Calculations on LaCrTeO6 (space group P-31c) with r²SCAN+U yield a D_calc of 5.70 g/cc and a formation energy with respect to competing phases of -32 meV per atom. With DFT (r2SCAN), we obtain for Be2BPN4 (space group C2221) a D_calc of 3.20 g/cc, a formation energy with respect to competing phases of 85 meV per atom and a cohesion energy of 5.66 eV per atom. With r²SCAN+rVV10, we obtain for amorphous 62.5SnO2-13.6In2O3-15.9HfO2-8ZnO (mol%) (remark: a learned potential made the glass) a material density of 6.930 g/cc, a tensile modulus of 121.696 GPa, an average coordination number of the cations of 5.813, an average bond length d_avg of 2.089 Å and an energy of formation from the elements of -2.033 eV per atom. Experimentally, NbTe2 (C2/m) has a density of 7.6 g/cm³. With r²SCAN+rVV10, we obtain for 1T-NbTe2 (space group P-3m1) a D_calc of 7.09 g/cc, a formation energy with respect to competing phases of 33 meV per atom, a cohesion energy of 4.44 eV per atom and a D(EF) of 0.57 per eV per atom. Calculations on TlNiAlF6 (space group P312) with DFT (r2SCAN) yield a D_calc of 4.885 g/cc, a nearest-neighbor distance averaged over all atoms of 1.945 Å, an a of 5.113 Å, a unit-cell parameter c of 6.066 Å and an average of the 6 shortest interatomic distances from the Al site of 1.818 Å. With DFT (r2SCAN), we obtain for InGa5BSb7 (space group R3m) a D_calc of 5.573 g/cc, a nearest-neighbor distance averaged over all atoms of 2.592 Å, an a of 4.297 Å, a unit-cell parameter c of 74.17 Å and an average first-shell bond length around the Sb site of 2.639 Å. Calculations on NiAuSn2Bi4 (space group P3) with r²SCAN+rVV10 yield a D_calc of 9.81 g/cc, a formation energy with respect to competing phases of 65 meV per atom, a cohesion energy of 3.27 eV per atom and a D(EF) of 0.31 per eV per atom. Calculations on TlGa3O6 (space group Pna21) with r²SCAN+rVV10 yield a D_calc of 7.55 g/cc, a formation energy with respect to competing phases of 32 meV per atom and a cohesion energy of 4.64 eV per atom. With DFT (r2SCAN), we obtain for CoAl3 (space group P63/mmc) a D_calc of 4.22 g/cc, a formation energy with respect to competing phases of -1 meV per atom, a cohesion energy of 4.24 eV per atom and a D(EF) of 0.17 per eV per atom. With DFT (r2SCAN), we obtain for Sr3Pt4Ge4 (space group Immm) a D_calc of 9.21 g/cc. Calculations on LiO3 (space group Cmcm) with r²SCAN+rVV10 yield a D_calc of 2.41 g/cc, a formation energy with respect to competing phases of 143 meV per atom and a cohesion energy of 3.19 eV per atom. Calculations on Gd4BC2Br3 (space group P21/m) with DFT (r2SCAN) yield a D_calc of 7.01 g/cc. With r²SCAN+rVV10, we obtain for amorphous Ge24Sb19Se44S13 (remark: a learned potential made the glass) a material density of 4.57 g/cc. With r²SCAN+rVV10, we obtain for ZrTa2O7 (space group P1) a D_calc of 7.66 g/cc, a formation energy with respect to competing phases of 35 meV per atom and a cohesion energy of 7.56 eV per atom. With r²SCAN+rVV10, we obtain for BaAg3Al2 (space group P6/mmm) a D_calc of 6.64 g/cc, a formation energy with respect to competing phases of 105 meV per atom, a cohesion energy of 3.38 eV per atom and a D(EF) of 0.58 per eV per atom. With DFT (r2SCAN), we obtain for Fe2RhO (space group P3m1) a D_calc of 7.86 g/cc. Calculations on Sr5Bi6NiO12Br6 (space group Amm2) with r²SCAN+rVV10 yield a D_calc of 6.59 g/cc and a cohesion energy of 4.43 eV per atom. Calculations on AgCu3Au3 (space group I4mm) with DFT (r2SCAN) yield a D_calc of 14.14 g/cc, a nearest-neighbor distance averaged over all atoms of 2.648 Å, an a of 2.883 Å, a unit-cell parameter c of 25.14 Å and an average first-shell bond length around the Au site of 2.924 Å. Calculations on LaNiCd (space group P-62m) with DFT (PBEsol) yield a D_calc of 8.10 g/cc, a formation energy with respect to competing phases of 33 meV per atom and a D(EF) of 0.76 per eV per atom. Calculations on AuScO2 (space group R-3m) with DFT (r2SCAN) yield a D_calc of 8.24 g/cc, a formation energy with respect to competing phases of 18 meV per atom and a cohesion energy of 5.71 eV per atom. With a learned potential, we obtain for amorphous Ge21Se63.2Te15.8 a mass density ρm of 4.269 g/cc, an atomic number density of 30.132 atoms/nm³ and an average number of nearest neighbors per atom of 2.435. With r²SCAN+rVV10, we obtain for amorphous Ag11Sb9Te80 (remark: a learned potential made the glass) a material density of 6.212 g/cc, a tensile modulus of 24.129 GPa, an average number of nearest neighbors per atom of 2.963, an average bond length d_avg of 2.876 Å and an energy of formation from the elements of 0.068 eV per atom. Experimentally, NaVO3 (Pnma) has a density of 2.92 g/cm³ (β, metamunirite, calculated from unit cell, X-ray). Calculations on β-sodium vanadium trioxide (space group Pnma) with DFT (r2SCAN) yield a D_calc of 2.96 g/cc, a formation energy with respect to competing phases of 10 meV per atom and a cohesion energy of 5.35 eV per atom. As measured, Sc2O3 (Ia-3) has a density of 3.864 g/cm³ (powder, given as specific gravity) and a cohesive energy of 7.07 eV per atom (heats of formation). Calculations on scandium(III) oxide (space group C2/m) with DFT (r2SCAN) yield a D_calc of 3.81 g/cc and a cohesion energy of 7.09 eV per atom.